DFT results

Within DFT (r2SCAN), trigonal InCu2GdO4 (P-3m1, trigonal) is found to have an E_form of -1.88 eV/atom.
Within DFT (r2SCAN), cubic Ni6La12Si (Im-3, cubic) is found to have an E_form of -0.26 eV/atom.